Simulation summary

Calculations on MgHfN2 [I41/amd] with r2SCAN+rVV10 yield a formation energy per atom of -1.74 eV per atom. With DFT-r2SCAN, we obtain for Ti2Ag5 [I4/mmm] a formation energy per atom of -0.03 eV per atom.